{"formula": "ZrMnIr", "sg": "Imma", "xc": "r2SCAN meta-GGA", "bulk modulus [GPa]": 181}
{"formula": "CoS₂", "sg": "Pa3̄, no. 205", "xc": "vdW-DF-cx", "elastic constant C33 [GPa]": 258, "elastic constant C44 [GPa]": 80.0, "elastic constant C66 [GPa]": 80.0}
{"formula": "Cu2Al3", "sg": "P-3m1", "xc": "SCAN", "formation energy [eV per atom]": -0.26}
{"formula": "CaGa₂O₄", "sg": "P2₁/c, no. 14", "case": "Ga antisite on the Ca site, at (0.46, 0.24, 0.15), Wyckoff 4e, for the growth condition that minimizes the defect's E_f", "xc": "r2SCAN with HSE06 band edges", "remark": "further charges may be stable", "formation energy with Fermi level in mid gap [eV]": 0.51}
{"formula": "FeIr₈", "sg": "I4/mmm, no. 139", "xc": "r2SCAN meta-GGA", "field gradient Vzz (Fe) [×10²¹ V/m²]": -0.07, "field gradient's asymmetry (Fe)": 0.00}
{"formula": "Cu₂MgO₄", "sg": "I4₁/a, no. 88", "case": "N incorporated on the O sublattice", "xc": "HSE06 hybrid DFT", "transition level above valence band (+1/0) [eV]": 0.89, "transition level below conduction band (+1/0) [eV]": 1.23}
{"formula": "β-Y₂Si₂O₇", "xc": "r2SCAN shifted to the HSE06 gap", "onset of direct absorption at 1 per μm [eV]": 7.30, "calculated onset above band gap [eV]": 0.70, "onset of direct absorption at 10 per μm [eV]": 7.67, "direct absorption at 589 nm [per μm]": 0.00, "efficiency of an ideal solar cell 0.5 μm thick by direct absorption [%]": 0.0}
{"formula": "C₁₃H₁₃AgN₄O₄S", "sg": "P1̄, no. 2", "xc": "r2SCAN meta-GGA", "r2SCAN gap without the coupling [eV]": 2.94}